Computed values

Task: estimate the DFT (r2SCAN) result for AgTa2O6 (P-1, triclinic).
Answer: index of refraction at 193 nm 2.269 and imaginary refractive index (193 nm) 1.200